Computed values

rhombohedral KPt2S3 (potassium platinum sulfide) in R-3m, No. 166, electrons in the conduction band | r2SCAN+SOC | Seebeck coefficient at 900 K (doping 1e+18 per cm³) -667 μV/K | Seebeck coefficient at 900 K (doping 1e+19 per cm³) -475 μV/K | Seebeck coefficient at 900 K (doping 1e+20 per cm³) -280 μV/K | Seebeck coefficient at 900 K (doping 1e+21 per cm³) -105 μV/K
4H-zinc sulfide in P63mc, No. 186, mobile holes (h⁺) | r2SCAN+SOC | Seebeck coefficient at 900 K (doping 1e+18 per cm³) 721 μV/K | Seebeck coefficient at 900 K (doping 1e+19 per cm³) 523 μV/K | Seebeck coefficient at 900 K (doping 1e+20 per cm³) 327 μV/K | Seebeck coefficient at 900 K (doping 1e+21 per cm³) 146 μV/K
trigonal AgScP2Se6 in P-31c, No. 163, mobile holes (h⁺) | r2SCAN+SOC | Seebeck coefficient at 900 K (doping 1e+18 per cm³) 797 μV/K | Seebeck coefficient at 900 K (doping 1e+19 per cm³) 600 μV/K | Seebeck coefficient at 900 K (doping 1e+20 per cm³) 402 μV/K | Seebeck coefficient at 900 K (doping 1e+21 per cm³) 207 μV/K
rhombohedral BaZn3V2O8(OH)2 in R-3m, No. 166, mobile holes (h⁺) | r2SCAN+SOC | Seebeck coefficient at 900 K (doping 1e+18 per cm³) 804 μV/K | Seebeck coefficient at 900 K (doping 1e+19 per cm³) 605 μV/K | Seebeck coefficient at 900 K (doping 1e+20 per cm³) 407 μV/K | Seebeck coefficient at 900 K (doping 1e+21 per cm³) 210 μV/K
tetragonal Ba8Bi4OF2 in I4/mmm, No. 139, mobile holes (h⁺) | r2SCAN+SOC (remark: The undoped crystal's own electrons and holes change the coefficient by 10 μV/K or more up to 10¹⁹ per cm³ at 300 K, up to 10¹⁹ at 600 K and up to 10²⁰ at 900 K, and the second set's often at heavier doping and lower temperature too. Those values hang on the gap, and on giving electrons and holes the same relaxation time. r2SCAN usually makes a gap too narrow. HSE06 gives these bands a gap of 0.38 eV) | Seebeck coefficient at 900 K (doping 1e+18 per cm³) 44 μV/K | Seebeck coefficient at 900 K (doping 1e+19 per cm³) 60 μV/K | Seebeck coefficient at 900 K (doping 1e+20 per cm³) 105 μV/K
orthorhombic Ba2ZnF6 (barium zinc fluoride) in Cmce, No. 64, mobile holes (h⁺) | HSE06+SOC (remark: The holes are so heavy that they may hop rather than move in bands, which the calculation assumes) | Seebeck coefficient at 900 K (doping 1e+18 per cm³) 843 μV/K | Seebeck coefficient at 900 K (doping 1e+19 per cm³) 645 μV/K | Seebeck coefficient at 900 K (doping 1e+20 per cm³) 446 μV/K | Seebeck coefficient at 900 K (doping 1e+21 per cm³) 245 μV/K
orthorhombic scandium oxychloride in Pmmn, No. 59, mobile holes (h⁺) | r2SCAN+SOC | Seebeck coefficient at 900 K (doping 1e+18 per cm³) 863 μV/K | Seebeck coefficient at 900 K (doping 1e+19 per cm³) 665 μV/K | Seebeck coefficient at 900 K (doping 1e+20 per cm³) 467 μV/K | Seebeck coefficient at 900 K (doping 1e+21 per cm³) 273 μV/K
hexagonal lanthanum heptatantalate in P-6c2, No. 188, electrons in the conduction band | r2SCAN+SOC | Seebeck coefficient at 900 K (doping 1e+18 per cm³) -731 μV/K | Seebeck coefficient at 900 K (doping 1e+19 per cm³) -532 μV/K | Seebeck coefficient at 900 K (doping 1e+20 per cm³) -335 μV/K | Seebeck coefficient at 900 K (doping 1e+21 per cm³) -147 μV/K
hexagonal AgCuAl2O4 (silver copper aluminum oxide) in P-6m2, No. 187, mobile holes (h⁺) | r2SCAN+SOC (remark: The undoped crystal's own electrons and holes change the coefficient by 10 μV/K or more up to 10¹⁸ per cm³ at 900 K, and the second set's often at heavier doping and lower temperature too. Those values hang on the gap, and on giving electrons and holes the same relaxation time. r2SCAN usually makes a gap too narrow. HSE06 gives these bands a gap of 2.34 eV) | Seebeck coefficient at 900 K (doping 1e+18 per cm³) 687 μV/K | Seebeck coefficient at 900 K (doping 1e+19 per cm³) 647 μV/K | Seebeck coefficient at 900 K (doping 1e+20 per cm³) 450 μV/K | Seebeck coefficient at 900 K (doping 1e+21 per cm³) 247 μV/K
La2O(CN2)2 in C2/c, electrons | HSE06+SOC | Seebeck coefficient at 900 K (doping 1e+18 per cm³) -735 μV/K | Seebeck coefficient at 900 K (doping 1e+19 per cm³) -536 μV/K | Seebeck coefficient at 900 K (doping 1e+20 per cm³) -340 μV/K | Seebeck coefficient at 900 K (doping 1e+21 per cm³) -154 μV/K
K2CdCr2O8·2H2O in P-1, holes | r2SCAN+SOC | Seebeck coefficient at 900 K (doping 1e+18 per cm³) 776 μV/K | Seebeck coefficient at 900 K (doping 1e+19 per cm³) 577 μV/K | Seebeck coefficient at 900 K (doping 1e+20 per cm³) 379 μV/K | Seebeck coefficient at 900 K (doping 1e+21 per cm³) 186 μV/K
monoclinic InAsSe3 in C2/m, No. 12, mobile holes (h⁺) | HSE06+SOC | Seebeck coefficient at 900 K (doping 1e+18 per cm³) 162 μV/K | Seebeck coefficient at 900 K (doping 1e+19 per cm³) 464 μV/K | Seebeck coefficient at 900 K (doping 1e+20 per cm³) 278 μV/K | Seebeck coefficient at 900 K (doping 1e+21 per cm³) 87 μV/K
tetragonal zinc germanium nitride in I-42d, No. 122, mobile holes (h⁺) | r2SCAN+SOC | Seebeck coefficient at 900 K (doping 1e+18 per cm³) 778 μV/K | Seebeck coefficient at 900 K (doping 1e+19 per cm³) 580 μV/K | Seebeck coefficient at 900 K (doping 1e+20 per cm³) 385 μV/K | Seebeck coefficient at 900 K (doping 1e+21 per cm³) 206 μV/K
tetragonal BaPdTe (barium palladium telluride) in I41md, No. 109, electrons in the conduction band | HSE06+SOC | Seebeck coefficient at 900 K (doping 1e+18 per cm³) -342 μV/K | Seebeck coefficient at 900 K (doping 1e+19 per cm³) -584 μV/K | Seebeck coefficient at 900 K (doping 1e+20 per cm³) -394 μV/K | Seebeck coefficient at 900 K (doping 1e+21 per cm³) -196 μV/K
orthorhombic SrCuScSe2S in Cmcm, No. 63, mobile holes (h⁺) | r2SCAN+SOC (remark: The undoped crystal's own electrons and holes change the coefficient by 10 μV/K or more up to 10¹⁸ per cm³ at 900 K, and the second set's often at heavier doping and lower temperature too. Those values hang on the gap, and on giving electrons and holes the same relaxation time. r2SCAN usually makes a gap too narrow. HSE06 gives these bands a gap of 1.57 eV) | Seebeck coefficient at 900 K (doping 1e+18 per cm³) 546 μV/K | Seebeck coefficient at 900 K (doping 1e+19 per cm³) 455 μV/K | Seebeck coefficient at 900 K (doping 1e+20 per cm³) 271 μV/K | Seebeck coefficient at 900 K (doping 1e+21 per cm³) 130 μV/K
monoclinic Ca2Ag3AsO6 in C2/m, No. 12, mobile holes (h⁺) | r2SCAN+SOC | Seebeck coefficient at 900 K (doping 1e+18 per cm³) 775 μV/K | Seebeck coefficient at 900 K (doping 1e+19 per cm³) 582 μV/K | Seebeck coefficient at 900 K (doping 1e+20 per cm³) 385 μV/K | Seebeck coefficient at 900 K (doping 1e+21 per cm³) 200 μV/K